Task: estimate the HSE03 result for SbSc$_{4}$Te$_{4}$ in C2/m.
Answer: unit-cell volume 499.0 Å³, number of formula units Z 2 and volume per atom 27.72 Å³

Q: What does MACE-MPA-0 (machine-learned potential) give for HfO$_{16}$Si$_{4}$Sn$_{2}$Zr in P$\bar{4}$m2?
A: The unit cell volume (24 atoms) is 266.2 Å³.

Q: What does EAM (force field) give for δ-Al3Ni2 in P-3m1?
A: The conventional cell volume (5 atoms) is 67.15 Å³ and the volume per atom is 13.43 Å³.

Task: estimate the r2SCAN meta-GGA result for ABW-type CsFeO$_{4}$Si.
Answer: cell volume 485.2 Å³, number of atoms in the cell 28 and volume per atom 17.33 Å³

Task: estimate the GFN1-xTB (tight binding) result for CGeSi$_{2}$ in Pmn2$_{1}$.
Answer: cell volume V 136.1 Å³ and number of atoms in the cell 8

Q: What does GAM give for Ga$_{3}$Pt$_{2}$Y$_{2}$ in C2/m?
A: The cell volume V is 272.8 Å³, the number of atoms in the cell is 14 and the volume per atom is 19.48 Å³.

Task: estimate the WC result for MgO$_{4}$Zn$_{3}$ in Amm2.
Answer: unit cell volume 197.6 Å³ and number of atoms in the cell 16

Q: What does r2SCAN+SOC give for AgPdSc$_{4}$ in Cmmm?
A: The unit-cell volume (12 atoms) is 255.1 Å³.

Task: estimate the EAM (force field) result for Al$_{5}$Cu$_{3}$Pt$_{2}$ in P4/mmm (remark: doubtful: it relaxed to a cell whose proportions differ from the given one's by over 8%).
Answer: cell volume V 147.3 Å³ and number of atoms in the cell 10

Q: What does DFT (PBE) give for fluorite-type SnO2 in Fm-3m?
A: The conventional cell volume is 136.6 Å³ and the number of formula units Z is 4.

Q: What does vdW-DF3-opt2 give for ScPt2Cu in I4/mmm?
A: The cell volume V is 121.3 Å³, the number of formula units Z is 2 and the volume per atom is 15.16 Å³.

Task: estimate the HSE06 hybrid DFT result for Al$_{3}$AsSb$_{2}$ in P3m1.
Answer: conventional cell volume 162.8 Å³ and number of formula units Z 1

Q: What does HSE06 hybrid DFT give for MgBiO3 in R-3?
A: The volume of the unit cell (hexagonal axes) is 399.6 Å³, the number of atoms in the cell is 30 and the volume per atom is 13.32 Å³.

Q: What does r2SCAN meta-GGA give for GeLiOsV in F$\bar{4}$3m?
A: The unit cell volume (16 atoms) is 209.2 Å³.

Task: estimate the DFT-LDA result for CrCu2Pd in Fm-3m (remark: not the ground state).
Answer: conventional cell volume (Z = 4) 199.9 Å³

Task: estimate the DFT (PBEsol) result for Ru4IrNiAl6 in P4mm.
Answer: unit-cell volume 155.8 Å³ and number of formula units Z 1